Calculated properties

Calculations on Nb1 Ru1 Si1 in Ima2 with DFT-r2SCAN yield a states at the Fermi level of 0.63 per eV per atom.
Calculations on Fe1 O1 Te1 in Pmma with r²SCAN+rVV10 yield a states at the Fermi level of 0.57 per eV per atom.
Calculations on NiPtCuZn in F-43m with DFT-r2SCAN yield a states at the Fermi level of 0.20 per eV per atom.
With DFT-r2SCAN, we obtain for Cu2 In1 Rh1 Sc4 in R-3m a states at the Fermi level of 0.60 per eV per atom.
Calculations on In1 Nb10 Sn3 Ti2 in Pmmm with DFT-r2SCAN yield a states at the Fermi level of 1.31 per eV per atom.
With DFT-r2SCAN, we obtain for Ca2Ni2Zn in C2/c a states at the Fermi level of 0.47 per eV per atom.
Calculations on Ca2 Ge4 Ir1 Pd3 in P-4m2 with DFT-r2SCAN yield a states at the Fermi level of 0.38 per eV per atom.
With DFT-r2SCAN, we obtain for B4 Rh5 Sr2 in Fmmm a states at the Fermi level of 0.41 per eV per atom.
Calculations on Ir1 Nd1 P1 in I41md with DFT-r2SCAN yield a states at the Fermi level of 0.55 per eV per atom.
Calculations on Ni1 Pd6 Ta2 in Fmmm with DFT-r2SCAN yield a states at the Fermi level of 0.73 per eV per atom.
Calculations on MgPd4GaAl2 in R-3m with DFT-r2SCAN yield a states at the Fermi level of 0.30 per eV per atom.
Calculations on Ag1 Au1 Bi6 in R-3 with r²SCAN+rVV10 yield a states at the Fermi level of 0.51 per eV per atom.
Calculations on Ca2 Sr5 Zn1 in Pbam with DFT-r2SCAN yield a states at the Fermi level of 0.79 per eV per atom.
Calculations on Ag7Te in Fm-3m with DFT-r2SCAN yield a states at the Fermi level of 0.25 per eV per atom.
Calculations on Au1 Mg4 Pt1 in P4/mmm with DFT-r2SCAN yield a states at the Fermi level of 0.35 per eV per atom.
Calculations on Bi1 Ge2 Pd7 in I4/mmm with DFT-r2SCAN yield a states at the Fermi level of 0.40 per eV per atom.
Calculations on Al1 Co2 Ir2 Mg1 Ti2 in P-4m2 with DFT-r2SCAN yield a states at the Fermi level of 0.28 per eV per atom.
Calculations on Al9 Ca3 Pd2 in Immm with DFT-r2SCAN yield a states at the Fermi level of 0.32 per eV per atom.
With DFT-r2SCAN, we obtain for Ag3 P2 S8 Yb1 in C2/c a states at the Fermi level of 0.58 per eV per atom.
Calculations on Ni3Cu2Al3 in P-1 with DFT-r2SCAN yield a states at the Fermi level of 0.41 per eV per atom.
Calculations on Nd2InGe2 in P4/mbm with DFT-r2SCAN yield a states at the Fermi level of 0.41 per eV per atom.
Calculations on Sc2NiAs2 in P63mc with DFT-r2SCAN yield a states at the Fermi level of 0.11 per eV per atom.
Calculations on Fe1 N1 Nb1 in P4/nmm with DFT-r2SCAN yield a states at the Fermi level of 0.28 per eV per atom.
Calculations on Pd4 Sb3 Sn1 in Imm2 with DFT-r2SCAN yield a states at the Fermi level of 0.36 per eV per atom.
With DFT-r2SCAN, we obtain for Co1 In3 Si2 Y3 in P-62m a states at the Fermi level of 0.22 per eV per atom.
Calculations on Ca2MgPd4As3 in P-4m2 with DFT-r2SCAN yield a states at the Fermi level of 0.47 per eV per atom.
Calculations on Ag1 Ga2 Mg6 in C2/m with DFT-r2SCAN yield a states at the Fermi level of 0.31 per eV per atom.
With DFT-r2SCAN, we obtain for Ga3 Pt4 Sn1 Sr2 in P-4m2 a states at the Fermi level of 0.45 per eV per atom.
With r²SCAN+rVV10, we obtain for Ca2Ag2BiSb in Pm a states at the Fermi level of 0.003 per eV per atom.
Calculations on Al3 Co1 Si2 Y3 in P-62m with DFT-r2SCAN yield a states at the Fermi level of 0.26 per eV per atom.
With DFT-r2SCAN, we obtain for Ru1 Sb2 U1 in P4/nmm a states at the Fermi level of 0.68 per eV per atom.
With DFT-r2SCAN, we obtain for Ag2 Fe1 Y5 in Pbam a states at the Fermi level of 0.83 per eV per atom.